{"compound": "Al3NiPt", "space_group": "P3m1, No. 156", "method": "PBEsol+DMFT", "electronic heat capacity coefficient γ [mJ/(mol K²)]": 2.565}